Calculated properties

## Ge–Sb–Se glass (31 at.% Ge, 7 at.% Sb and 62 at.% Se)
r²SCAN+rVV10 results
remark: a learned potential made the glass; this method failed its lab check; its conductivities tend to be low
κ_AF at 600 K: 0.152 W m-1 K-1

## TiZnNbOx glass (Ti:Zn:Nb = 47:34:19)
r²SCAN+rVV10 results
remark: a learned potential made the glass; this method failed its lab check; its conductivities tend to be low
κ_AF at 600 K: 1.18 W m-1 K-1